Simulation summary

Cs3DyF6 in C2/m, #12 / r2SCAN meta-GGA / unit-cell volume (20 atoms): 475.6 Å³
Ti2SiGe in Pmmm, #47 / r2SCAN meta-GGA / unit cell volume: 61.25 Å³ / number of atoms in the cell: 4
Ti2WCo3Al3 in Amm2, #38 / r2SCAN meta-GGA / cell volume V (Z = 2): 245.7 Å³ / volume per atom: 13.65 Å³
LaNbO3(O2) in P2_1/c, #14 / r2SCAN+rVV10 / volume of the conventional unit cell: 365.1 Å³ / number of atoms in the cell: 28 / volume per atom: 13.04 Å³